Computed values

GaCsSe3 (space group P2_1/c) / r2SCAN+rVV10 / elastic constant C46: 1.2 GPa